Calculated properties

Q: What does r2SCAN+rVV10 give for LaYbAsTe in P4/mmm, tetragonal?
A: The shear modulus is 38 GPa and the Young's modulus is 94 GPa.

Task: estimate the r2SCAN+rVV10 result for BaSrAuP in F-43m, cubic.
Answer: bulk modulus 47 GPa

Task: estimate the r²SCAN result for CaTi2O5 in Pbam, orthorhombic (at a temperature of 300 K).
Answer: lattice thermal conductivity within one 100 nm grain (a) 1.9 W/(m K), lattice thermal conductivity within one 100 nm grain (b) 3.6 W/(m K) and lattice thermal conductivity within one 100 nm grain (c) 3.0 W/(m K)

Q: What does r²SCAN give for a random alloy of In0.867Bi0.133N in P63mc (remark: The cell didn't keep the structure that is given, since its atoms moved up to 1.4 Å from their sites, so its values are those of a distorted form)?
A: The mean lengths of the given structures bonds (In–N) is 2.17 Å and the mean lengths of the given structures bonds (Bi–N) is 2.37 Å.

Task: estimate the r2SCAN+rVV10 result for Pd(111)/Sn-ended SrSnO3(010).
Answer: spacing 2.04 Å

Q: What does r²SCAN give for ZrVGe in P4/nmm, tetragonal?
A: The bulk modulus is 138 GPa.

Task: estimate the r2SCAN+D3(BJ)-ATM result for BaAl2O4 in P6322 (+5.4% shear strain between [1-100] and [0001]).
Answer: lowest optical phonon at the zone centre (negative if imaginary) 46.75 cm⁻¹, mean electronic relative permittivity 2.857 and long-wavelength refractive index (mean over directions) 1.690
In the lab, unstrained BaAl2O4 (P63) shows a refractive index of 1.683 (at 589 nm).

Task: estimate the r²SCAN result for a (110)-oriented CsLiCdP2O7 surface in Pmc21, orthorhombic (outermost layer 2 Cs, subsurface O, from the bulk band edges).
Answer: surface electron affinity 1.6 eV

Task: estimate the r2SCAN+rVV10 result for Eu3US6 in R-3, rhombohedral.
Answer: plasma frequency 0.26 eV, rms Fermi velocity 0.21 ×10⁵ m/s, resistivity times mean free path 173 ×10⁻¹⁶ Ω m², lowest plasma frequency 0.24 eV, highest plasma frequency 0.29 eV and resistivity times mean free path along best axis 139 ×10⁻¹⁶ Ω m²

Q: What does HSE give for Sb on Se's site in BaAsSe3 in P21/c (site 4e at 0.36 0.5 0.27)?
A: The transition level above valence band (+3/+2) is 0.57 eV, the transition level below conduction band (+3/+2) is 1.85 eV, the transition level above valence band (0/-1) is 1.26 eV and the transition level below conduction band (0/-1) is 1.16 eV.

Q: What does r2SCAN+rVV10 give for Hf3O5(O2) in P21/m, monoclinic?
A: The volume is 11 Å³/atom.

Q: What does r²SCAN give for Cu2O(AsO4) in Pc, monoclinic?
A: The energy above hull is 36 meV/atom, the cohesive energy is 4.05 eV/atom and the density is 4.75 g/cm³.

Q: What does r2SCAN+rVV10 shifted to the HSE06 gap give for Ag3ZrBr7 in Cm, monoclinic?
A: The onset of direct absorption at 1 per μm is 3.19 eV, the calculated onset above band gap is 0.23 eV, the onset of direct absorption at 10 per μm is 3.61 eV, the direct absorption at 589 nm is 0.00 per μm and the efficiency of an ideal solar cell 0.5 μm thick by direct absorption is 3.0 %.

Q: What does r2SCAN with HSE06 band edges give for Sn_{i} in Sr2SnO4 in Cmce, orthorhombic (in the growth limit that most favours this defect) (remark: further charges may be stable)?
A: The formation energy with Fermi level at valence band top (charge +4) is -6.08 eV, the formation energy with Fermi level at valence band top (charge +3) is -3.27 eV, the formation energy with Fermi level at valence band top (charge +2) is -1.29 eV and the formation energy with Fermi level at valence band top (charge 0) is 5.91 eV.

Task: estimate the MS0 result for K2SBr3Cl3 in Fmm2.
Answer: volume 29 Å³/atom

Q: What does r2SCAN+rVV10 shifted to the HSE06 gap give for Cs3InBr6 in P42/m, tetragonal?
A: The refractive index at long wavelengths is 1.81, the electronic permittivity is 3.28, the refractive index at 589 nm is 1.85, the birefringence at long wavelengths is 0.007, the birefringence at 589 nm is 0.007 and the Abbe number is 27.

Q: What does r²SCAN give for Sc2AgAl9 in P4/mmm, tetragonal (remark: metallic, and in good metals electrons carry most of the heat)?
A: The bulk over shear modulus is 1.87, the longitudinal sound speed is 6.65 km/s, the transverse sound speed is 3.71 km/s, the mean sound speed is 4.13 km/s, the Debye temperature is 479 K and the minimum lattice thermal conductivity is 1.2 W/(m K).

Task: estimate the r²SCAN result for ZrPt6Cu in P4/mmm.
Answer: nearest neighbours (Pt–Cu) 2.74 Å, nearest neighbours (Pt–Pt) 2.74 Å and nearest neighbours (Zr–Pt) 2.80 Å

Q: What does r2SCAN with HSE06 band edges give for Ge_{Si} in BaGeSi3O9 in P-6c2, hexagonal?
A: The transition level above valence band (0/-2) is 5.31 eV and the transition level below conduction band (0/-2) is 0.68 eV.

Task: estimate the r²SCAN result for the (10-1) surface of Rb4TiO4 in P-1.
Answer: surface energy 0.3 J/m2

Task: estimate the r2SCAN+rVV10 result for AgTaWO6 in Ima2, orthorhombic.
Answer: shear modulus 53 GPa and Young's modulus 138 GPa

Q: What does r²SCAN give for InGa2CrS6 in C2/c (at 300 K)?
A: The frequency below which heat is carried in 100 nm grains (50%) is 46 cm-1 and the frequency below which heat is carried in 100 nm grains (90%) is 174 cm-1.

Task: estimate the r²SCAN result for SrGeF6 in R-3, rhombohedral.
Answer: bulk modulus 12 GPa

Q: What does r²SCAN give for K3Ca2RuO6 in C2/m, monoclinic (at a temperature of 600 K)?
A: The frequency below which heat is carried (50%) is 69 cm-1 and the frequency below which heat is carried (90%) is 235 cm-1.